Calculated properties

crystal & space group & system & functional & maximum first-shell Ni–neighbour separation r$_{max}$ [Å] & average strain perpendicular to the loading direction [%] \\
\hline
orthorhombic Co$_2$Ni$_4$PdPt & Pmmm, No. 47 & +0.5% uniaxial strain along [100] & DFT-PBEsol & 2.547 & -0.187 \\